{"formula": "WO₃", "sg": "Pm3̄m, cubic", "xc": "r2SCAN+U", "volume of the conventional unit cell (Z = 1) [Å³]": 54.76}
{"formula": "HfMo₃S₇Te", "sg": "P3m1, trigonal", "xc": "r2SCAN+D3(BJ)", "volume of the conventional unit cell [Å³]": 235.7, "number of formula units Z": 1, "volume per atom [Å³]": 19.64}
{"formula": "NiB", "sg": "Cmcm", "xc": "PBEsol", "volume of the conventional unit cell [Å³]": 62.76, "number of formula units Z": 4}
{"formula": "InTiAg₂", "sg": "Fm3̄m, cubic", "xc": "r²SCAN", "volume of the conventional unit cell [Å³]": 289.8, "number of atoms in the cell": 16}
{"formula": "PbFe₂Ba₃O₉", "sg": "P3̄m1, trigonal", "xc": "r²SCAN", "remark": "not the ground state", "volume of the conventional unit cell (15 atoms) [Å³]": 199.4, "volume per atom [Å³]": 13.30}
{"formula": "Ta₂CaS₄", "sg": "Pnnm, orthorhombic", "xc": "r²SCAN", "volume of the conventional unit cell (Z = 2) [Å³]": 277.5, "volume per atom [Å³]": 19.82}
{"formula": "D022 Pd₃Ta", "sg": "I4/mmm, tetragonal", "xc": "SevenNet-0 (machine-learned potential)", "volume of the conventional unit cell [Å³]": 125.0, "number of atoms in the cell": 8}
{"formula": "In₆P₄SbAs", "sg": "Cm, monoclinic", "xc": "r²SCAN", "volume of the conventional unit cell [Å³]": 663.9, "number of atoms in the cell": 24}
{"formula": "Sn3S", "sg": "P6322", "xc": "PBEsol", "volume of the conventional unit cell [Å³]": 212.4, "number of formula units Z": 2}
{"formula": "NbWV2Ge2", "sg": "P4mm", "xc": "PBEsol", "volume of the conventional unit cell [Å³]": 87.74, "number of atoms in the cell": 6}
{"formula": "LiNaSi₄N₆", "sg": "Cm, monoclinic", "xc": "PBEsol", "volume of the conventional unit cell [Å³]": 245.2, "number of atoms in the cell": 24}
{"formula": "Ag₅Li₃O₄", "sg": "C2/m, monoclinic", "xc": "PBEsol", "volume of the conventional unit cell [Å³]": 343.7, "number of atoms in the cell": 24}
{"formula": "AlIrO₄", "sg": "Cmmm, orthorhombic", "xc": "WC", "volume of the conventional unit cell (12 atoms) [Å³]": 118.1, "volume per atom [Å³]": 9.843}
{"formula": "La₁₀OSe₁₄", "sg": "I4₁/acd, tetragonal", "xc": "BLYP", "volume of the conventional unit cell [Å³]": 5782, "number of atoms in the cell": 200}
{"formula": "YLaSbP", "sg": "R3m, rhombohedral", "xc": "optB88-vdW", "volume of the conventional unit cell (hexagonal axes) [Å³]": 344.4, "number of atoms in the cell": 12}
{"formula": "NbTaLu₂O₈", "sg": "I4̄, tetragonal", "xc": "r²SCAN", "volume of the conventional unit cell [Å³]": 284.8, "number of formula units Z": 2}